Crystal & Space group & Method & Remark & Result \\
\hline
trigonal lithium iridium telluride (LiIrTe$_2$) & P-3m1, #164 & HSE06 & - & conventional cell volume (Z = 1) 86.82 Å³; volume per atom 21.70 Å³ \\
InAl3P3As & Pm & PET-OMat-S (machine-learned potential) & - & unit cell volume 182.2 Å³; number of formula units Z 1; volume per atom 22.78 Å³ \\
FeB-type HfSi & - & PBEsol & - & unit cell volume 134.2 Å³; number of atoms in the cell 8 \\
orthorhombic zirconium rhodium germanide (ZrRhGe$_2$) & Pbam, #55 & r²SCAN & - & unit cell volume (48 atoms) 790.1 Å³; volume per atom 16.46 Å³ \\
monoclinic intermetallic CoPt$_3$Pd$_4$ & C2/m, #12 & r²SCAN & - & volume of the unit cell 235.4 Å³; number of atoms in the cell 16 \\
CaSrZr2O6 & P4/mmm & SevenNet-0 (machine-learned potential) & - & unit cell volume 146.1 Å³; number of atoms in the cell 10 \\
orthorhombic SiSe$_2$ & Ibam, #72 & LDA & doubtful: it relaxed to a cell whose proportions differ from the given one's by over 8% & unit cell volume (12 atoms) 315.9 Å³ \\
antiperovskite PdCu$_3$N & - & HSE12s+SOC & - & unit cell volume (5 atoms) 57.43 Å³; volume per atom 11.49 Å³ \\
orthorhombic CsPbBr3 & Pnma & r²SCAN & - & conventional cell volume (Z = 4) 769.2 Å³ \\
trigonal lithium gallium oxide (LiGaO$_2$) & P3m1, #156 & PBEsol & - & cell volume V 43.14 Å³; number of atoms in the cell 4 \\
monoclinic intermetallic Pt$_2$AuGa$_3$ & C2, #5 & PET-OMat-S (machine-learned potential) & doubtful: it relaxed to a cell whose proportions differ from the given one's by over 8% & cell volume V 218.3 Å³; number of atoms in the cell 12 \\
trigonal La$_2$H$_4$Te & P-3m1, #164 & r²SCANh & - & unit cell volume 115.8 Å³; number of formula units Z 1; volume per atom 16.54 Å³ \\
tetragonal nickel silicide (Ni$_3$Si) & I-4, #82 & r²SCAN & - & unit cell volume 348.2 Å³; number of atoms in the cell 32 \\
TaCu2 & P63/mmc & optPBE-vdW & - & volume of the conventional unit cell 86.10 Å³; number of formula units Z 2 \\
rhombohedral KO$_3$Br & R3m, #160 & r²SCAN & - & volume of the unit cell (hexagonal axes) 253.7 Å³; number of atoms in the cell 15 \\
CaAlIn & I4/mmm & PBEsol & - & volume of the conventional unit cell (Z = 4) 294.8 Å³; volume per atom 24.56 Å³ \\
tetragonal strontium cobalt gallium silicide (Sr$_2$Co$_4$GaSi$_3$) & P4mm, #99 & r²SCAN & - & volume of the conventional unit cell 168.6 Å³; number of atoms in the cell 10; volume per atom 16.86 Å³ \\
calcite-type AlBO$_3$ & R-3c, #167 & PBE & - & unit cell volume (hexagonal axes) 244.8 Å³; number of formula units Z 6; volume per atom 8.161 Å³ \\
Y11Pd4Al9 & Cmmm & r²SCAN & - & volume of the conventional unit cell 1085 Å³; number of formula units Z 2; volume per atom 22.60 Å³ \\
hexagonal ytterbium rhodium arsenide (YbRhAs) & P-62m, #189 & r²SCAN & - & unit cell volume 162.4 Å³; number of atoms in the cell 9 \\
fluorite-type Al$_2$Cu & - & PBEsol & - & unit cell volume 189.0 Å³; number of atoms in the cell 12 \\
Li6SiS4I2 & P21 & r²SCAN & - & volume of the unit cell (Z = 2) 565.2 Å³ \\
trigonal Hf$_2$SnS$_5$Se & P3m1, #156 & r²SCAN+D3(BJ) & - & unit cell volume (9 atoms) 206.1 Å³ \\
rhombohedral Zr$_2$CBr$_2$ & R-3m, #166 & r²SCAN+rVV10 & - & cell volume V (hexagonal axes) 301.4 Å³; number of formula units Z 3; volume per atom 20.09 Å³ \\
orthorhombic aluminum chromium oxide (Al$_2$Cr$_3$O$_{12}$) & Pbcn, #60 & r²SCAN & - & unit cell volume (Z = 4) 770.4 Å³ \\
trigonal Pb$_2$SnSeTe$_2$ & P-3m1, #164 & PBE & - & unit-cell volume (Z = 1) 196.5 Å³; volume per atom 32.75 Å³ \\
BaSi2 & P6/mmm & PBE & - & conventional cell volume 76.89 Å³; number of formula units Z 1; volume per atom 25.63 Å³ \\
MgHgPb2As3P & P1 & HISS & - & volume of the unit cell (8 atoms) 224.7 Å³ \\
monoclinic lithium zinc niobium sulfide (Li$_3$Zn$_4$NbS$_8$) & P2, #3 & r²SCAN & - & conventional cell volume (Z = 1) 327.7 Å³ \\
orthorhombic ScSbSe$_3$ & Pnma, #62 & r²SCAN+rVV10 & - & cell volume V (Z = 4) 525.8 Å³ \\
tetragonal LaYO$_2$Te & I4mm, #107 & r²SCAN+rVV10 & - & cell volume 205.2 Å³; number of atoms in the cell 10 \\
ScPt4Au & F-43m & r²SCAN+rVV10 & - & volume of the unit cell 404.5 Å³; number of atoms in the cell 24 \\